Simulation summary

| formula | symmetry | functional | result |
|---|---|---|---|
| Mo-Ru-Cu compound MoRu2Cu | P4/mmm, #123 | r²SCAN | conventional cell volume 54.32 Å³; number of atoms in the cell 4 |
| CuAlSeTe | Cc | PBEsol | cell volume V 382.6 Å³; number of atoms in the cell 16 |
| TaVN2 (tantalum vanadium nitride) | P4/mmm, #123 | PBE | conventional cell volume (Z = 1) 39.17 Å³ |
| AgMgGaSe3 | Cc | r²SCAN | conventional cell volume 608.2 Å³; number of atoms in the cell 24; volume per atom 25.34 Å³ |
| Li2NbVO4 (lithium niobium vanadium oxide) | P6_3/mmc, #194 | r²SCAN | unit cell volume 146.6 Å³; number of atoms in the cell 16 |
| Mg-Sc-Pd compound Mg2ScPd2 | C2/m, #12 | HSE06 | volume of the unit cell 177.1 Å³; number of formula units Z 2; volume per atom 17.71 Å³ |
| CsNbS2 (cesium niobium sulfide) | P-6m2, #187 | MACE-MPA-0+D3(BJ) (machine-learned potential) | cell volume V (4 atoms) 88.71 Å³ |
| Mg7In8MoF40 (magnesium indium molybdenum fluoride) | P-1, #2 | r²SCAN | unit cell volume (56 atoms) 751.0 Å³ |
| AgCu2I4 | C2 | GFN1-xTB (tight binding) | unit cell volume (14 atoms) 459.1 Å³ |
| barium carbonate | P-62m, #189 | r²SCAN | conventional cell volume (15 atoms) 248.4 Å³ |
| Bi3Te4 | R-3m | r²SCAN+rVV10 | unit cell volume (hexagonal axes, Z = 3) 723.9 Å³ |
| Zr-Co-In compound Zr4Co2In5 | P2/m, #10 | PET-OMAD-S (machine-learned potential) | cell volume (11 atoms) 217.0 Å³; volume per atom 19.73 Å³ |